{"compound": "NpLaCl6", "space_group": "P-6", "method": "r2SCAN+U", "volume of the conventional unit cell (8 atoms) [Å³]": 212.2, "volume per atom [Å³]": 26.53}
{"compound": "Co8Mn3Ti5Li8Ge8", "space_group": "I-43m", "method": "r2SCAN", "unit cell volume (Z = 4) [Å³]": 1549}
{"compound": "BeInAl2AsSe3S", "space_group": "P1", "method": "r2SCAN", "cell volume [Å³]": 210.1, "number of atoms in the cell": 9, "volume per atom [Å³]": 23.34}
{"compound": "GaPt2Mg", "space_group": "I4/mmm", "method": "TPSS", "cell volume V (Z = 2) [Å³]": 120.7}